DFT results

According to DFT (r2SCAN), Tb4Co2C3 (P2/m) has a non-4f contribution to the total magnetic moment of 0.15 μB per formula unit, a magnetization excluding 4f moments of 0.011 T and a percent spin polarization at the Fermi level excluding 4f moments of 6.
At the DFT (r2SCAN) level, MgPd2Cu (Fm-3m) shows a nearest-neighbour Mg–Pd distance of 2.64 Å and a nearest-neighbour Pd–Cu distance of 2.64 Å.
At the r²SCAN+rVV10 level, amorphous Si30Ge18Te36Se16 (remark: a learned potential made the glass) shows a site-averaged Ge Born charge of 1.52 e, a site-averaged Se Born charge of -1.61 e, a site-averaged Si Born charge of 1.40 e and a site-averaged Te Born charge of -1.20 e.
According to HSE06+SOC, NbNiTe5 (Cmcm) has an intrinsic S at T = 300 K (DOS scattering model) of 1 μV/K, an intrinsic S at T = 600 K (DOS scattering model) of 7 μV/K and an intrinsic S at T = 900 K (DOS scattering model) of 6 μV/K.
At the DFT (r2SCAN) level, a Cu2ScO4(110) slab (C2/c) (terminated by a half-occupied layer of Cu, with ScO beneath) shows a local moment on the copper atoms nearest the surface of 0.31 Bohr magnetons.
At the DFT (r2SCAN) level, the (10-11) surface of ZrNb2N2 (P63/mmc) shows a surface energy σ of 2.28 J/m².
According to DFT (r2SCAN), a dilute Al solute in CsCl-type MnNi (remark: it replaces Mn; with a chemical potential of -0.47 eV for the replaced atom) has a heat of solution with respect to the pure elemental solute of -1.09 eV.
According to rev-vdW-DF2, MoSeTe (P-1) has a ρ of 7.120 g/cc, a mean NN distance of 2.618 Å, a cell length a of 3.304 Å, a unit cell dimension b of 6.297 Å, a c-axis length of 7.057 Å and an average distance from the Mo site to its 9 nearest neighbors of 2.774 Å.
According to r²SCAN+U, Ba2CrHfO6 (I4/mmm) has an effective mass of electrons of 0.80 m_0.
According to DFT (r2SCAN), Sr2Ag12Ga5 (R-3m) has a shortest Ga–Ga bond length of 2.55 Å, a nearest-neighbour Ag–Ga distance of 2.74 Å and a nearest-neighbour Sr–Ag distance of 3.37 Å.
At the DFT (r2SCAN) level, Sr5Pb3F (I4/mcm) shows a bulk elastic modulus of 32 GPa.
At the DFT-PBEsol level, Ti3CuAl2 (Pm) (remark: without LO-TO splitting) shows a highest-frequency Γ mode without LO–TO splitting of 363 cm⁻¹.
According to DFT (r2SCAN), K2PtS2 (Immm) has a K-site V_zz of 1.25 ×10²¹ V/m², a quadrupole asymmetry parameter for potassium of 0.79, a magnitude of the K quadrupole coupling constant of 1.82 MHz, a highest nuclear quadrupole resonance frequency of potassium of 1.00 MHz, a S-site V_zz of -10.5 ×10²¹ V/m² and a quadrupole asymmetry parameter for sulfur of 0.60.
According to DFT-PBEsol, BaSr5Si2O10 (Fmm2) (-3.6% biaxial strain in the (001) plane) has an average volume per atom of 14.0 Å3/atom.
According to HSEsol, HfTaGe (I4/mmm) has an electronic DOS in a window of about ±0.4 eV centered on the Fermi energy of 0.334 states/eV per atom.
According to DFT (r2SCAN), a CuCd2InS4(110) slab (I-42m) (CuInS2-terminated, with S beneath, from the bulk band edges) has a surface EA of 4.78 eV.